Calculated properties

Q: What does r²SCAN+rVV10 give for PbPoTe [Fmmm]?
A: The magnetic moment is 0.00 μB per formula unit.

Q: What does r2SCAN give for Ba3Ti2O7 [Fmm2]?
A: The total spin moment per formula unit is 0.00 μB.

Task: estimate the r2SCAN result for alpha-PbO2-type calcium dichloride.
Answer: total magnetic moment 0.00 μB/formula unit

Q: What does r2SCAN give for Fe3ZnGe [R-3m]?
A: The magnetic moment is 0.00 μB per formula unit.

Task: estimate the r2SCAN result for Sr3BiN [Pm-3m].
Answer: total spin moment per formula unit 0.00 μB

Q: What does HSEsol give for CrSeI [Pmmn]?
A: The net magnetic moment is 3.0 μB/formula unit.

Q: What does r²SCAN+U give for KFeO2 [P3221]?
A: The magnetic moment is 0.00 μB/formula unit.

Task: estimate the r²SCAN+U result for CoSeO4·H2O [C2/c].
Answer: total spin moment 0.00 μB/formula unit